First-principles data

V2CrMn (F-43m) by r2SCAN => ΔE_hull 82 meV/atom, cohesive energy (E_coh) 4.05 eV per atom, DOS(EF) 0.73 per eV per atom, Sommerfeld parameter γ from the bare DOS at EF 6.88 mJ/(mol K²), volumetric mass density 6.70 g/cm³
monoclinic Pd8AuAl2 (C2/m) by r2SCAN => ΔE_hull 0.0 meV/atom, cohesive energy (E_coh) 4.45 eV per atom, DOS(EF) 0.42 per eV per atom, Sommerfeld parameter γ from the bare DOS at EF 10.8 mJ/(mol K²), volumetric mass density 11.18 g/cm³, formation energy with SOC -0.501 eV per atom
cubic Mo6AlGe (Pm-3) by PBEsol+DMFT => electronic specific-heat coefficient γ 10.848 mJ/(mol K²)
Ni3In2Sn (P6/mmm) by PBEsol+DMFT => electronic specific-heat coefficient γ 11.268 mJ/(mol K²)